Laboratory data

RhS2 (C2 (pyrite type), Pa-3, Z = 4) | measured | unit cell volume 172.8 Å³